crystal & space group & case & functional & remark & result \\
\hline
Fe3IrSi4 & R3 & - & r²SCAN & - & electron occupation of the 3d subshell per iron atom 7.1; Fe 3d-band center vs. E_F (occupied states) -2.21 eV; electron occupation of the 5d subshell per iridium atom 8.1; Ir 5d-band center vs. E_F (occupied states) -4.44 eV; electron occupation of the 3p subshell per silicon atom 2.8; Si 3p-band center vs. E_F (occupied states) -5.23 eV \\
La3SiTe2 & Immm & - & r²SCAN+rVV10 & - & single-crystal elastic constant C11 101 GPa; single-crystal elastic constant C12 14.8 GPa; single-crystal elastic constant C13 59.3 GPa; single-crystal elastic constant C22 154 GPa; single-crystal elastic constant C23 17.3 GPa; single-crystal elastic constant C33 97.4 GPa \\
YSnSi & Cmcm & - & r²SCAN & - & interband ε_2 averaged over 800–2500 nm 26 \\
amorphous Sc2O3 & - & C substituting for O (C(O)), mean over sites & HSE & this method failed its lab check; a learned potential made the glass & E(0/+2) - E_VBM 3.19 eV; E_CBM - E(0/+2) 2.29 eV; E(-1/+1) - E_VBM 3.41 eV; E_CBM - E(-1/+1) 2.08 eV; E(-2/0) - E_VBM 3.40 eV; E_CBM - E(-2/0) 2.08 eV \\